First-principles data

According to r2SCAN meta-GGA, ordered Sr0.2Ca0.8Zn [P4/mmm, #123] has a spectral width of the hyperbolic regime of 0.00 eV and an interband ε_2 averaged over 800–2500 nm of 16. At the r2SCAN meta-GGA level, Nb2Fe3Ru [P63/mmc] shows a spectral width of the hyperbolic regime of 0.00 eV and an interband ε_2 averaged over 800–2500 nm of 69. At the r2SCAN meta-GGA level, Cu4La3Pt2 [C2/m, #12] shows a spectral width of the hyperbolic regime of 0.00 eV and an interband ε_2 averaged over 800–2500 nm of 34. At the r2SCAN meta-GGA level, Cu12GeZn3 [P4/mmm, #123] shows a spectral width of the hyperbolic regime of 0.00 eV and an interband ε_2 averaged over 800–2500 nm of 25. According to r2SCAN meta-GGA, Cu2Zn3 [P-3m1, #164] has a spectral width of the hyperbolic regime of 0.00 eV and an interband ε_2 averaged over 800–2500 nm of 16. At the r2SCAN meta-GGA level, Cu5In7Y [Imm2, #44] shows a spectral width of the hyperbolic regime of 0.00 eV and an interband ε_2 averaged over 800–2500 nm of 43. According to r2SCAN meta-GGA, InLa2Rh5Zn2 [P4/mbm, #127] has a spectral width of the hyperbolic regime of 0.00 eV and an interband ε_2 averaged over 800–2500 nm of 31. According to r2SCAN meta-GGA, PPdSr [P6_3/mmc, #194] has a spectral width of the hyperbolic regime of 0.48 eV and an interband ε_2 averaged over 800–2500 nm of 8.1. According to r2SCAN+rVV10, LaBi2Cu2O4S2 [I4/mmm] has a spectral width of the hyperbolic regime of 0.48 eV and an interband ε_2 averaged over 800–2500 nm of 0.24. At the r2SCAN meta-GGA level, Ca2InNi2 [Immm, #71] shows a spectral width of the hyperbolic regime of 0.00 eV and an interband ε_2 averaged over 800–2500 nm of 23. At the r2SCAN meta-GGA level, Ge3Ir2Ni [R-3c, #167] shows a spectral width of the hyperbolic regime of 0.00 eV and an interband ε_2 averaged over 800–2500 nm of 29. According to r2SCAN meta-GGA, In7Ga3Sn2 [P2/m] has a spectral width of the hyperbolic regime of 0.00 eV and an interband ε_2 averaged over 800–2500 nm of 84. According to r2SCAN meta-GGA, Sr2Zn2In3 [Cmcm] has a spectral width of the hyperbolic regime of 0.00 eV and an interband ε_2 averaged over 800–2500 nm of 32. According to r2SCAN meta-GGA, Al5Co [Pmma, #51] has a spectral width of the hyperbolic regime of 0.00 eV and an interband ε_2 averaged over 800–2500 nm of 49. At the r2SCAN meta-GGA level, La3N4Th [Cmmm, #65] shows a spectral width of the hyperbolic regime of 0.00 eV and an interband ε_2 averaged over 800–2500 nm of 0.32. According to r2SCAN meta-GGA, BaGeIr2P [I4mm, #107] has a spectral width of the hyperbolic regime of 0.00 eV and an interband ε_2 averaged over 800–2500 nm of 8.6. At the r2SCAN meta-GGA level, Mg5PbPd [P4/mmm, #123] shows a spectral width of the hyperbolic regime of 0.00 eV and an interband ε_2 averaged over 800–2500 nm of 28. According to r2SCAN meta-GGA, In2La8Pd [Immm, #71] has a spectral width of the hyperbolic regime of 0.00 eV and an interband ε_2 averaged over 800–2500 nm of 48. According to r2SCAN meta-GGA, Er2InNi2 [Cmmm, #65] has a spectral width of the hyperbolic regime of 0.00 eV and an interband ε_2 averaged over 800–2500 nm of 35. At the r2SCAN meta-GGA level, SrNi4Ga8 [I4/mmm] shows a spectral width of the hyperbolic regime of 0.00 eV and an interband ε_2 averaged over 800–2500 nm of 42. At the r2SCAN meta-GGA level, Mg7Rh [R-3m, #166] shows a spectral width of the hyperbolic regime of 0.00 eV and an interband ε_2 averaged over 800–2500 nm of 36. According to r2SCAN meta-GGA, AlNi2 [Pnma, #62] has a spectral width of the hyperbolic regime of 0.00 eV and an interband ε_2 averaged over 800–2500 nm of 28. According to r2SCAN meta-GGA, BiPt2Sn [Pmmn, #59] has a spectral width of the hyperbolic regime of 0.00 eV and an interband ε_2 averaged over 800–2500 nm of 50. According to r2SCAN meta-GGA, Co7Fe [Fmmm, #69] has a spectral width of the hyperbolic regime of 0.00 eV and an interband ε_2 averaged over 800–2500 nm of 30. At the r2SCAN meta-GGA level, Ag5BaIn2 [Immm, #71] shows a spectral width of the hyperbolic regime of 0.00 eV and an interband ε_2 averaged over 800–2500 nm of 35. At the r2SCAN meta-GGA level, AgAlCa4 [P4/mmm, #123] shows a spectral width of the hyperbolic regime of 0.00 eV and an interband ε_2 averaged over 800–2500 nm of 25. According to r2SCAN meta-GGA, Ca2Ge2In [P4/mbm, #127] has a spectral width of the hyperbolic regime of 0.16 eV and an interband ε_2 averaged over 800–2500 nm of 26. According to r2SCAN meta-GGA, Cu8Ga3 [C2/m, #12] has a spectral width of the hyperbolic regime of 0.00 eV and an interband ε_2 averaged over 800–2500 nm of 16. According to r2SCAN meta-GGA, MgNi2Al3 [P4/mmm] has a spectral width of the hyperbolic regime of 0.00 eV and an interband ε_2 averaged over 800–2500 nm of 31. At the r2SCAN meta-GGA level, DyMgAg [P-62m] shows a spectral width of the hyperbolic regime of 0.00 eV and an interband ε_2 averaged over 800–2500 nm of 40. At the r2SCAN meta-GGA level, Al3AuGa4La2 [P-4m2, #115] shows a spectral width of the hyperbolic regime of 0.00 eV and an interband ε_2 averaged over 800–2500 nm of 45. At the r2SCAN+rVV10 level, F6Hg2Ta [Cmmm, #65] shows a spectral width of the hyperbolic regime of 2.93 eV and an interband ε_2 averaged over 800–2500 nm of 0.00.